r²SCAN gives YSc₄Zn₅ (P4/mmm) a PDOS(EF) of yttrium 4d orbitals per eV per atom of Y of 1.34, a PDOS(EF) of scandium 3d orbitals per eV per atom of Sc of 1.24 and a PDOS(EF) of zinc 3d orbitals per eV per atom of Zn of 0.021. HSE gives Zr₅SnSb₂ (C2/c) a D(E) averaged from about 0.4 eV below to about 0.4 eV above EF of 0.604 states/eV per atom. r²SCAN predicts that ZnCm6Si2S14 (P3) has a valence band effective density of states Nv at room temperature of 3.8e+20 cm⁻³, an energy separation to the next valence band of the same spin of 0.00 eV and an energy spacing ΔE between the α- and β-spin valence-band tops of 0.02 eV. r²SCAN gives Y₁₂Co₆Bi (Im3̄) a mean Bader basin volume V_Bader of Y of 20.2 Å^3, a mean Bader basin volume V_Bader of Co of 26.5 Å^3 and a mean Bader basin volume V_Bader of Bi of 48.3 Å^3. HSE06 with spin–orbit coupling gives mobile holes (h⁺) in Bi₃O₄Cl (C2/c) a Seebeck coefficient α for a doping density of 1e+18/cm³ at 900 K of 761 μV K⁻¹, a Seebeck coefficient α for a doping density of 1e+19/cm³ at 900 K of 563 μV K⁻¹, a Seebeck coefficient α for a doping density of 1e+20/cm³ at 900 K of 364 μV K⁻¹ and a Seebeck coefficient α for a doping density of 1e+21/cm³ at 900 K of 162 μV K⁻¹. r²SCAN gives ZnCr2Se2S2 (F-43m) (remark: without LO-TO splitting) a highest Γ-point phonon frequency of 361 1/cm. r²SCAN with spin–orbit coupling predicts that Ba2YAg5S6 (C2/m) has an intrinsic Seebeck coefficient at 900 K of -542 μV K⁻¹. r²SCAN predicts that CdBeS₂ (P4̄m2) (temp. 300 K) has a lattice thermal conductivity κL of 13 W/(m·K), an isotopically pure lattice thermal conductivity of 14 W/(m·K), a κ_lat (grain size 100 nm) of 7.0 W/(m·K), a thermal diffusivity of the lattice of 7.3 mm²/s, a ρc_v of 1.82 MJ/(m³ K) and a Cv-weighted anharmonic phonon linewidth as % of frequency of 1.2. r²SCAN+rVV10 predicts that a neutral W vacancy defect in WSeS (P3̄m1) (2d (1/3, 2/3, z) with z = 0.63, W-rich chemical potentials) has a formation energy before geometry optimization of 5.68 eV. HSE predicts that CsSrRuCl₆ (P312) has a calculated band gap of 2.2 eV. r²SCAN+rVV10 predicts that orthorhombic Bi₂TeO₆(010) on top of orthorhombic ZnAs(100) has a work of separation of 1.01 J m⁻², a minimum atom–atom distance between film and substrate of 1.99 Å and an interface dipole Δ of -0.849 eV. r²SCAN predicts that MnPt₅Ga (P4/mmm) has an unscreened plasma frequency of 5.34 eV, a Fermi-surface rms average of vF of 4.91 ×10⁵ m/s, a ρ0 × λ of 10.1 ×10⁻¹⁶ Ω m², a minimum plasma frequency of 4.73 eV, a maximum plasma energy ħω_p of 5.62 eV and a ρ × λ (best axis) of 9.54 ×10⁻¹⁶ Ω m². r²SCAN gives CaTcO3 (Pnma) a b-axis hole effective mass of 3.1 m_e, a hole eff. mass (a direction) of 4.1 m_e and a hole effective mass along c of 4.6 m_e. r²SCAN+rVV10 predicts that FrInBr₃ (P3̄) has a volume of 40 Å3/atom. r²SCAN predicts that FeCoAs₄ (P2/m) has an occupation n_4p per As atom of 3.4 and a mean energy of the filled arsenic 4p states measured from the Fermi level of -3.78 eV. r²SCAN+rVV10 with HSE06 band edges predicts that monolayer GeS on AuIn2(111) (remark: this method failed a lab check: a barrier's change between two contacts, against spectra) has an n-type Schottky barrier height of 0.85 eV and a p-type Schottky barrier height of 1.549 eV. SevenNet-0 (machine-learned potential) predicts that IrSbP (P2₁/c) (under biaxial strain of +3% in the (001) plane) has an E_strain of 14.91 meV/atom and a mean biaxial stress (tension positive) of 4.112 GPa. r²SCAN predicts that Bi₂ZrO₅ (Pnma) has an energy above the convex hull of 53 meV/atom, a cohesive energy per atom of 5.21 eV atom⁻¹, a crystallographic density Dx of 9.16 g/cm³ and a formation enthalpy with spin-orbit coupling of -2.034 eV atom⁻¹. r²SCAN gives LaAgGa (Pmma) an unscreened free-electron (Drude) plasma energy of 3.67 eV, a lowest of the three principal unscreened plasma energies of 2.98 eV, a lowest bulk plasmon energy of 11.76 eV, a solar-weighted absorptance of an optically thick sample of 45 %, a luminous transmittance T_lum for a 10 nm thin film of 28 % and a hyperbolic bandwidth of 0.00 eV. HSE06 with r²SCAN's spin-orbit shift gives the SnO/HfNCl vdW heterojunction a calculated energy gap of HfNCl of 3.37 eV and a calculated energy gap of SnO of 3.96 eV. r²SCAN+rVV10 gives ordered SrTe₀.₅S₀.₅ (R3̄m) an energy above the convex hull of 42 meV/atom, a cohesive energy per atom of 4.59 eV atom⁻¹, a crystallographic density Dx of 4.37 g/cm³ and a formation enthalpy with spin-orbit coupling of -2.218 eV atom⁻¹. HSE06 with spin–orbit coupling predicts that K₂Sn₂O₃ (I2₁3) has an undoped electrical conductivity over relaxation time at 900 K of 8.8e-05 ×10¹⁸ per Ω m s. r²SCAN predicts that NaNi₄P₃ (P4/mmm) has a reflectivity at 450 nm of 40 %, a reflectivity at 550 nm of 39 %, a reflectivity at 633 nm of 55 % and a reflectivity at 650 nm of 58 %. r²SCAN+rVV10 predicts that a TiTe₂ contact to ML InSe has a Wad (unrelaxed) of 0.228 J m⁻², a monolayer–substrate separation of 3.58 Å, a work function Φ of the contact of 5.02 eV and a ΔE_vac on adding the sheet of -0.0465 eV.